DFT results

crystal  space group  theory  remark  result
calciotantite (CaTa<sub>4</sub>O<sub>11</sub>)  -  DFT (r2SCAN)  -  unit cell volume (Z = 2) 411.8 Å³
Na<sub>2</sub>PdH<sub>4</sub>  No. 139  DFT (PBE)  -  unit cell volume (14 atoms) 188.4 Å³
TaWInC  No. 187  rev-vdW-DF2  -  unit cell volume 121.2 Å³; number of atoms in the cell 8; volume per atom 15.16 Å³
BaSrZr<sub>2</sub>S<sub>6</sub>  No. 187  PET-OMAD-S (machine-learned potential)  -  unit cell volume 239.0 Å³; number of formula units Z 1
MgYAuGa  No. 216  r2SCAN+SOC  -  unit cell volume (16 atoms) 324.0 Å³; volume per atom 20.25 Å³
Au3TaSe4  Imm2  DFT (PBEsol)  -  unit cell volume (32 atoms) 813.3 Å³
Cd  No. 225  DFT (PBEsol)  -  unit cell volume 82.92 Å³; number of atoms in the cell 4
PtAg<sub>5</sub>  No. 12  DFT (PBEsol)  -  unit cell volume (12 atoms) 195.0 Å³
AgCd2AlTe4  I-4  DFT (r2SCAN)  -  unit cell volume 526.1 Å³; number of atoms in the cell 16; volume per atom 32.88 Å³
tetragonal SnTiO<sub>3</sub>  -  DFT (r2SCAN)  -  unit cell volume (5 atoms) 66.09 Å³
HfNbMoS<sub>6</sub>  No. 146  r2SCAN+rVV10  not the ground state  unit cell volume (hexagonal axes) 552.4 Å³; number of formula units Z 3; volume per atom 20.46 Å³
La2AlGaO6  R-3  DFT (PBEsol)  -  unit cell volume (hexagonal axes) 337.8 Å³; number of formula units Z 3
Sc2ZnO4  Fd-3m  DFT (PBEsol)  -  unit cell volume (Z = 8) 660.9 Å³
Ag<sub>4</sub>ZrS<sub>4</sub>  No. 121  HSEsol  -  unit cell volume 405.7 Å³; number of atoms in the cell 18
HgIn<sub>4</sub>As<sub>4</sub>O  No. 160  SevenNet-l3i5+D3(BJ) (machine-learned potential)  -  unit cell volume (hexagonal axes) 790.9 Å³; number of formula units Z 3
AlIn3Sb2Bi2  Fmm2  DFT (PBEsol)  -  unit cell volume 1110 Å³; number of formula units Z 4; volume per atom 34.70 Å³